DFT results

Calculations on NiPdScSi3 (space group I4/mmm, No. 139) with r²SCAN yield a CIE 1976 lightness of 76, a CIE 1976 a* coordinate of 0.00, a colour coordinate b* of 5 and a CIELAB chroma C* of 5.
Calculations on InPt5Sn (space group P4/mmm, No. 123) with r²SCAN yield a CIE 1976 lightness of 84, a CIE 1976 a* coordinate of -3, a colour coordinate b* of -1 and a CIELAB chroma C* of 3.